Computed values

At the r2SCAN+rVV10 with HSE06 band edges level, In4Te3(010) with an InSb(110) overlayer shows a hole barrier from InSb into In4Te3 of 0.284 eV.
At the r2SCAN+rVV10 with HSE06 band edges level, Rb2Se(110) with a RbHoS2(10-14) overlayer (remark: 4f levels left out) shows a hole barrier from RbHoS2 into Rb2Se of -0.411 eV and an electron barrier from Rb2Se into RbHoS2 of 0.113 eV.